DFT results

With DFT (PBEsol), we obtain for 3R-ScCuO₂ a frequency of the lowest Γ-point optical mode (negative values denote imaginary frequencies) of 133.7 cm^-1, a relative permittivity εr (electronic contribution, averaged over directions) of 6.119, an isotropically averaged refractive index n(λ → ∞) of 2.474 and a Δn (ne − no) of -0.166.
With r2SCAN with HSE06 band edges, we obtain for Sb on Ge's site in Sr7GeN6 (Pbcn) (in equilibrium with the phases into which the crystal would decompose) an energy of formation for net charge +1 with the electron chemical potential at the VBM of 1.74 eV, an energy of formation for net charge 0 with the electron chemical potential at the VBM of 3.88 eV and an energy of formation for net charge -1 with the electron chemical potential at the VBM of 6.51 eV.
Calculations on CsKCu2I4 (I222) with r2SCAN+rVV10 yield a distance between the nearest copper and iodine atoms of 2.43 Å, a distance between the nearest potassium and iodine atoms of 3.46 Å and a distance between the nearest cesium and iodine atoms of 3.74 Å.
Calculations on PdIn on F-terminated diamond(110) with r2SCAN with HSE06 band edges (remark: this method failed its lab check) yield an n-type SBH of 0.73 eV and a p-type SBH of 4.57 eV.
Calculations on RbPbRhF6 (F-43m) with DFT (r2SCAN) yield a ΔEf of -2.34 eV atom⁻¹.
Calculations on CrNb₂CN₂ (Immm, orthorhombic) with PBEsol+DMFT yield a long-time d-shell moment in the paramagnet (maximum over sites) of 2.225 μB and a largest unscreened (instantaneous) d-shell local moment of 2.702 μB.
Calculations on CaZnGe2 (P21/m) with DFT (r2SCAN) yield a calculated VBM–CBM gap of 0.00 eV.
With DFT (r2SCAN), we obtain for a (010)-oriented Li₅Mg₂Ag₅ surface (C2/m, monoclinic) a surface energy σ of 0.79 J/m2.
With DFT (r2SCAN), we obtain for Sr₂IrCuIn₄ (Amm2, orthorhombic) an interband part of Im ε(ω) at a photon energy of 0.5 eV of 80, an interband part of Im ε(ω) at a photon energy of 0.75 eV of 40, an interband part of Im ε(ω) at a photon energy of 1 eV of 27, an interband part of Im ε(ω) at a photon energy of 1.25 eV of 27, an interband part of Im ε(ω) at a photon energy of 1.5 eV of 20 and an interband part of Im ε(ω) at a photon energy of 2 eV of 13.
With DFT (r2SCAN), we obtain for CuWO3F2 (P21/m) (at 300 K) a phononic part of the thermal conductivity of 3.7 W/(m K), an isotope-pure lattice thermal conductivity (LTC) of 3.7 W/(m K), a κph with boundary scattering for 100 nm grains of 3.1 W/(m K), a thermal diffusivity due to phonons of 1.5 mm²/s, an isochoric volumetric heat capacity of 2.53 MJ/(m³ K) and a heat-capacity-weighted phonon–phonon linewidth in per cent of frequency of 3.3.
With DFT (r2SCAN), we obtain for Ca₅Al₂P₆ (Pbam, orthorhombic) a centroid of the Ca-projected phonon DOS of 179 cm^-1, a centroid of the Al-projected phonon DOS of 286 cm^-1 and a centroid of the P-projected phonon DOS of 247 cm^-1.
With G0W0@r2SCAN, we obtain for ordered CdTe₀.₅Se₀.₅ (P4̄m2, tetragonal) (start: r²SCAN) a smallest direct quasiparticle gap from G0W0 on top of r2SCAN of 1.59 eV and an energy difference between the lowest direct and fundamental quasiparticle gaps (G₀W₀, r²SCAN starting point) of 0.00 eV.
Calculations on Sc₆Ag₅In (Cmmm, orthorhombic) with DFT (r2SCAN) yield an orbital-resolved DOS at EF for Sc 3d (eV⁻¹ per Sc atom) of 0.91, an orbital-resolved DOS at EF for Ag 4d (eV⁻¹ per Ag atom) of 0.065, an orbital-resolved DOS at EF for In 5s (eV⁻¹ per In atom) of 0.021 and an orbital-resolved DOS at EF for In 5p (eV⁻¹ per In atom) of 0.38.
Calculations on a Hg-for-Tl substitution (12-fold site) in AgTl₃Te₂ (P2₁/c, monoclinic) (on 1 of 12 sublattice sites) with DFT (PBEsol) yield a calculated largest energy gap near the Fermi level of 0.392 eV and a calculated energy separation between the highest filled and lowest empty states of 0.000 eV.
With DFT (r2SCAN), we obtain for Y in place of Pt at the interface of PtSi(110) on Si(111) (0.65×10¹⁴ per cm²) (remark: another sort of site lies lower; an idealized interface; this method failed its lab check) a segregation energy from bulk PtSi of -1.93 eV and a Schottky barrier height change for electrons relative to the clean interface of -0.03 eV.
Calculations on CsVN₂ (C2/c, monoclinic) with DFT (r2SCAN) yield an incompressibility of 34 GPa.